{"formula": "CuITe2", "sg": "P21/c", "xc": "r²SCAN+rVV10", "conventional cell volume (Z = 4) [Å³]": 527.0}
{"formula": "zinc-blende FeN", "sg": "F-43m", "xc": "r²SCAN", "remark": "doubtful", "conventional cell volume [Å³]": 74.52, "number of formula units Z": 4}
{"formula": "Al3Ir", "sg": "Cmcm", "xc": "r²SCAN", "conventional cell volume [Å³]": 244.3, "number of formula units Z": 4}
{"formula": "ordered Ga0.5Al0.5Sb0.5As0.5", "sg": "I212121", "xc": "GGA-PBE", "conventional cell volume [Å³]": 427.4, "number of atoms in the cell": 16}
{"formula": "Co5Al2Te3", "sg": "P-3m1", "xc": "r²SCAN+rVV10", "conventional cell volume [Å³]": 417.8, "number of formula units Z": 2, "volume per atom [Å³]": 20.89}
{"formula": "C7H6BrNO", "sg": "P21/c", "xc": "r²SCAN+rVV10", "conventional cell volume (Z = 4) [Å³]": 681.0}
{"formula": "C3NbTaV", "sg": "P-6", "xc": "PET-OMat-S (machine-learned potential)", "conventional cell volume [Å³]": 68.45, "number of formula units Z": 1, "volume per atom [Å³]": 11.41}
{"formula": "Al2Co16Nb5Ti", "sg": "Fmmm", "xc": "r²SCAN", "conventional cell volume (Z = 4) [Å³]": 1149, "volume per atom [Å³]": 11.97}